Simulation summary

Crystal  Symmetry  Case  Functional  n-type Seebeck coefficient S (10¹⁹ cm⁻³, 600 K, AMSET) [μV/K]  n-type PF_max at 600 K calculated with AMSET [μW/(cm K²)]  n-type PF_max at 600 K (AMSET, best axis) [μW/(cm K²)]  AMSET peak σS² along the most favourable axis divided by σS² along the least favourable axis at equal n-type doping and 600 K  ZT at optimal n-type doping (T = 600 K, assumed κ_L)
tetragonal BiGa2S4  P4/nnc, tetragonal  temperature: 600, bands: hse06, carriers: electrons, doping: 19  AMSET without the carriers' screening of phonons (r2SCAN's bands fitted to HSE06's, without spin-orbit coupling)  -582  4.6  6.8  1.9  0.25
LiAg3Ni2O6  C2/m  temperature: 600, bands: hse06, carriers: electrons, doping: 19  AMSET without the carriers' screening of phonons (r2SCAN's bands fitted to HSE06's, with spin-orbit coupling)  -377  28.8  37.9  2.6  1.01